First-principles data

Q: What does MACE-MPA-0+D3(BJ) (machine-learned potential) give for cubic AlLaO$_3$?
A: The cell volume V (5 atoms) is 54.40 Å³ and the volume per atom is 10.88 Å³.

Task: estimate the r²SCAN+U+rVV10 result for orthorhombic Br$_3$V (Fddd).
Answer: cell volume V (64 atoms) 1761 Å³

Q: What does r²SCAN+D3(BJ) give for orthorhombic HNiS$_2$ (Pmn2$_1$)?
A: The cell volume V is 113.9 Å³, the number of atoms in the cell is 8 and the volume per atom is 14.23 Å³.

Task: estimate the PET-OMAD-S (machine-learned potential) result for rhombohedral CSi (R$\bar{3}$m).
Answer: cell volume V (hexagonal axes) 130.4 Å³, number of formula units Z 6 and volume per atom 10.87 Å³

Q: What does r²SCAN give for rhombohedral Ca$_4$I$_3$KP$_2$ (R$\bar{3}$m)?
A: The cell volume V (hexagonal axes) is 954.6 Å³, the number of atoms in the cell is 30 and the volume per atom is 31.82 Å³.

Task: estimate the LDA result for NbIrCoNi (Pmmm).
Answer: cell volume V 49.82 Å³ and number of formula units Z 1

Q: What does GAM give for tetragonal MoPtTa$_2$ (P4/mmm)?
A: The cell volume V is 67.46 Å³, the number of atoms in the cell is 4 and the volume per atom is 16.86 Å³.

Q: What does SevenNet-0 (machine-learned potential) give for tetragonal SiTiY (P4/nmm)?
A: The cell volume V (Z = 2) is 124.3 Å³.

Task: estimate the r²SCAN result for monoclinic ordered Hf$_{0.5}$Zr$_{0.5}$N (C2/m).
Answer: cell volume V (16 atoms) 188.5 Å³

Task: estimate the r²SCAN result for rhombohedral Al$_3$PdSr$_2$ (R$\bar{3}$m).
Answer: cell volume V (hexagonal axes) 401.8 Å³ and number of atoms in the cell 18

Q: What does GGA-PBE give for orthorhombic Ba$_2$Bi$_2$Hg (Ibam)?
A: The cell volume V (20 atoms) is 818.8 Å³.

Task: estimate the r²SCAN result for α-B$_2$O$_3$ (P3$_1$21).
Answer: cell volume V 137.1 Å³, number of formula units Z 3 and volume per atom 9.140 Å³

Task: estimate the HISS result for tetragonal AlNi$_6$Ta (P4/mmm).
Answer: cell volume V (Z = 1) 90.14 Å³ and volume per atom 11.27 Å³

Task: estimate the HSE03 result for Sn2HgSeTe2 (C2).
Answer: cell volume V 352.7 Å³ and number of atoms in the cell 12

Q: What does r²SCAN give for monoclinic BiO$_3$Pd (P2$_1$/m)?
A: The cell volume V (20 atoms) is 258.6 Å³ and the volume per atom is 12.93 Å³.

Task: estimate the EAM (force field) result for tetragonal CoCuPt (P4mm).
Answer: cell volume V (6 atoms) 73.76 Å³

Q: What does LDA give for NiSi2 (Fm-3m)?
A: The cell volume V (12 atoms) is 154.2 Å³.

Task: estimate the r²SCAN+U result for monoclinic CuFe$_2$Li$_3$O$_6$ (C2/m).
Answer: cell volume V 214.8 Å³ and number of atoms in the cell 24

Task: estimate the r²SCAN result for DyPdCu₄ (No. 216).
Answer: cell volume V 342.2 Å³ and number of formula units Z 4

Task: estimate the r²SCAN result for tetragonal H$_5$Rb$_2$Ti (P4/mmm).
Answer: cell volume V (Z = 1) 157.0 Å³

Task: estimate the SevenNet-l3i5 (machine-learned potential) result for monoclinic C$_3$Cr$_2$La$_2$ (C2/m).
Answer: cell volume V (Z = 2) 214.8 Å³

Task: estimate the LDA result for defect chalcopyrite In$_2$Se$_4$Zn.
Answer: cell volume V (Z = 2) 360.2 Å³

Task: estimate the r²SCAN result for cubic Ir (Fd$\bar{3}$m).
Answer: cell volume V 369.5 Å³ and number of atoms in the cell 24

Q: What does MACE-MPA-0 (machine-learned potential) give for Nb2O5 (I4/mmm)?
A: The cell volume V (14 atoms) is 272.3 Å³.

Task: estimate the PET-OMAD-S (machine-learned potential) result for cubic Al$_2$Ti (Fm$\bar{3}$m).
Answer: cell volume V 232.5 Å³ and number of formula units Z 4

Q: What does MACE-MPA-0 (machine-learned potential) give for monoclinic In$_3$Li$_5$O$_4$ (C2/m)?
A: The cell volume V (Z = 2) is 343.8 Å³ and the volume per atom is 14.32 Å³.

Task: estimate the r²SCAN result for Rh3CuB2 (Ibam).
Answer: cell volume V (Z = 4) 275.3 Å³ and volume per atom 11.47 Å³

Q: What does r²SCAN+U give for rhombohedral AgF$_3$Ni (R$\bar{3}$c)?
A: The cell volume V (hexagonal axes) is 365.1 Å³ and the number of formula units Z is 6.

Task: estimate the r²SCAN+SOC result for tetragonal CuPt$_2$Y (I4/mmm).
Answer: cell volume V 135.0 Å³, number of atoms in the cell 8 and volume per atom 16.87 Å³

Task: estimate the r²SCAN result for rhombohedral B$_2$O$_6$Rb$_2$Zr (R$\bar{3}$m).
Answer: cell volume V (hexagonal axes, Z = 3) 457.7 Å³

Task: estimate the r²SCAN+U result for LiMn2F6 (P1).
Answer: cell volume V (9 atoms) 109.1 Å³ and volume per atom 12.12 Å³

Q: What does GGA-PBE give for Mg6As2BiSb (Ama2)?
A: The cell volume V (40 atoms) is 1102 Å³.